Task: estimate the PBE+D3(BJ) result for monoclinic In6Ga2Se5S3 (Pm, No. 6).
Answer: volume of the unit cell 433.4 Å³ and number of formula units Z 1

Task: estimate the r²SCAN result for monoclinic K3Y2TiS6 (C2/m, No. 12).
Answer: volume of the unit cell (24 atoms) 587.5 Å³

Task: estimate the r²SCAN result for trigonal Ta2Nb3CN4 (P3m1, No. 156).
Answer: volume of the unit cell 109.4 Å³, number of atoms in the cell 10 and volume per atom 10.94 Å³

Task: estimate the PET-OMat-S (machine-learned potential) result for monoclinic BeZnTeS (Cm, No. 8).
Answer: volume of the unit cell 342.2 Å³, number of atoms in the cell 16 and volume per atom 21.39 Å³

Task: estimate the r²SCAN result for tetragonal VMoTaO6 (P-421m, No. 113).
Answer: volume of the unit cell (Z = 2) 195.2 Å³ and volume per atom 10.84 Å³

Q: What does r2SCAN+rVV10 give for triclinic C6H5NO5S (P-1, No. 2)?
A: The volume of the unit cell is 356.4 Å³ and the number of atoms in the cell is 36.

Task: estimate the MACE-MPA-0 (machine-learned potential) result for orthorhombic Al3NbO7 (Pnma, No. 62).
Answer: volume of the unit cell (44 atoms) 599.3 Å³

Q: What does TM give for rhombohedral Mo2Ru4AgAl (R-3m, No. 166)?
A: The volume of the unit cell (hexagonal axes) is 345.8 Å³ and the number of atoms in the cell is 24.

Task: estimate the r2SCAN+rVV10 result for tetragonal Be3Te2Cl2 (I-42d, No. 122).
Answer: volume of the unit cell (Z = 16) 2533 Å³

Task: estimate the r²SCAN result for tetragonal La2YTi3O9 (P4/mmm, No. 123).
Answer: volume of the unit cell (15 atoms) 179.1 Å³

Q: What does LDA give for orthorhombic SnSi2O6 (C222, No. 21)?
A: The volume of the unit cell (Z = 2) is 284.8 Å³.

Q: What does LDA give for tetragonal Hf2MoIn (P4/mmm, No. 123)?
A: The volume of the unit cell is 75.33 Å³ and the number of formula units Z is 1.

Q: What does vdW-DF-cx give for rhombohedral Ti2Bi2N (R-3m, No. 166)?
A: The volume of the unit cell (hexagonal axes) is 288.0 Å³ and the number of formula units Z is 3.

Q: What does r2SCAN+rVV10 give for trigonal GaSnTaS5 (P-3, No. 147)?
A: The volume of the unit cell is 1391 Å³, the number of formula units Z is 8 and the volume per atom is 21.73 Å³.

Task: estimate the PBE result for hexagonal NiCoIn (P63/mmc, No. 194).
Answer: volume of the unit cell 84.67 Å³ and number of formula units Z 2

Task: estimate the r2SCAN+rVV10 result for triclinic BaAg2NpBr8 (P-1, No. 2).
Answer: volume of the unit cell (Z = 1) 389.4 Å³ and volume per atom 32.45 Å³

Q: What does r²SCAN give for Ca2Si3GeO10 (P-1)?
A: The volume of the unit cell is 166.8 Å³, the number of formula units Z is 1 and the volume per atom is 10.43 Å³.

Task: estimate the HSE06 result for hexagonal CrS (P63/mmc, No. 194) (remark: not the ground state).
Answer: volume of the unit cell 66.80 Å³ and number of formula units Z 2

Task: estimate the optB86b-vdW result for rhombohedral Bi2InAlSe6 (R3m, No. 160).
Answer: volume of the unit cell (hexagonal axes) 783.6 Å³ and number of atoms in the cell 30

Task: estimate the r2SCAN+rVV10 result for monoclinic Bi3GaS3Se3 (Pm, No. 6).
Answer: volume of the unit cell 268.0 Å³ and number of formula units Z 1

Task: estimate the r2SCAN+U result for KFeF3 (Cmmm).
Answer: volume of the unit cell (10 atoms) 139.6 Å³

Task: estimate the r2SCAN+U result for trigonal Ni2Fe2Tc2O9 (P-3c1, No. 165).
Answer: volume of the unit cell (Z = 2) 312.0 Å³

Task: estimate the MACE-MPA-0 (machine-learned potential) result for Ba3TaZr2O9 (P4/mmm).
Answer: volume of the unit cell (15 atoms) 224.8 Å³ and volume per atom 14.99 Å³

Task: estimate the r²SCAN result for trigonal BaMgPd2In2 (P-3m1, No. 164).
Answer: volume of the unit cell (6 atoms) 148.5 Å³